Within r2SCAN, GaAl5Co5 (Imm2, no. 44) is found to have a cell volume V (22 atoms) of 266.3 Å³.
La2TiIr4Si3 (P-4m2) was studied in r2SCAN, where its unit-cell volume (10 atoms) equals 179.9 Å³.
Within HSE06, Si3B4O12 (I-43d, no. 220) is found to have a cell volume V of 1081 Å³, a number of formula units Z of 4 and a volume per atom of 14.23 Å³.
BaAl2O4 (C2) was studied in MS0, where its volume of the conventional unit cell (Z = 4) equals 419.0 Å³.
TcCoLu2O6 (P21/m, no. 11) was studied in r²SCAN+U, where its volume of the unit cell equals 225.4 Å³ and its number of formula units Z equals 2.
Within r²SCAN+rVV10, NbScSe4 (P3, no. 143) is found to have a unit cell volume (Z = 12) of 1735 Å³.
Within HSE06, Sc2LuYO6 (P-3m1, no. 164) is found to have a unit cell volume (10 atoms) of 133.7 Å³ and a volume per atom of 13.37 Å³.
SnZrO4 (Cmmm, no. 65) was studied in SevenNet-l3i5 (machine-learned potential), where its unit cell volume (12 atoms) equals 156.2 Å³.
InAlNa4I6 (C2/m, no. 12) was studied in AM05, where its conventional cell volume equals 862.3 Å³ and its number of formula units Z equals 2.
Within SCAN+rVV10, BiLaO2S (I4mm, no. 107) is found to have a unit cell volume of 183.9 Å³, a number of atoms in the cell of 10 and a volume per atom of 18.39 Å³.
Within Vashishta (force field), silica (SiO2) (Cc, no. 9) is found to have a cell volume of 346.3 Å³, a number of formula units Z of 8 and a volume per atom of 14.43 Å³.
Within r2SCAN, ZrScN2 (P4/mmm, no. 123) is found to have a conventional cell volume of 46.76 Å³ and a number of atoms in the cell of 4.
CaP3 (C2/m) was studied in PET-OMat-S (machine-learned potential), where its conventional cell volume equals 331.1 Å³ and its number of atoms in the cell equals 16.
BaSrCd4Ag2Zn2 (Amm2) was studied in r2SCAN, where its unit cell volume (20 atoms) equals 496.1 Å³.
C8H8Br4 (P21/c, no. 14) was studied in PET-OMat-S+D3(BJ) (machine-learned potential), where its volume of the unit cell (Z = 2) equals 525.8 Å³.
AlN (F-43m) was studied in rev-vdW-DF2, where its unit cell volume equals 84.64 Å³, its number of formula units Z equals 4 and its volume per atom equals 10.58 Å³.